DFT results

- tetragonal Mo2Ti2CN in I-4m2: PET-OMAD-S (machine-learned potential) cell volume V (12 atoms) 147.7 Å³, volume per atom 12.31 Å³
- CdZnF4 in Cmmm: GGA-PBEsol unit cell volume 161.4 Å³, number of atoms in the cell 12
- rhombohedral Ag2Si in R-3m: HISS volume of the unit cell (hexagonal axes, 18 atoms) 315.7 Å³
- tetragonal InGaSrS4 in P4/nbm: r²SCAN unit cell volume (14 atoms) 348.0 Å³
- delafossite CoPdO2 in R-3m: PET-OMat-S (machine-learned potential) volume of the conventional unit cell (hexagonal axes, Z = 3) 126.1 Å³
- orthorhombic AlThH in Cmcm: r2SCAN+rVV10 volume of the conventional unit cell 215.9 Å³, number of atoms in the cell 12
- LiMnO4 in Cmcm: GGA-PBE cell volume V (24 atoms) 312.2 Å³
- zinc-blende AlN: GGA-PBE volume of the unit cell (8 atoms) 85.19 Å³
- monoclinic Ni3Pt4Mo2 in C2/m: GGA-PBEsol conventional cell volume (18 atoms) 242.4 Å³
- tetragonal CuNa5O2Te in P4/mmm: GGA-PBEsol cell volume V (Z = 1) 183.4 Å³
- tetragonal GeSi3O8 in P-4: PW91 unit cell volume 175.7 Å³, number of formula units Z 1
- HfTi3O8 in C2/m: GGA-PBE volume of the unit cell (24 atoms) 268.1 Å³, volume per atom 11.17 Å³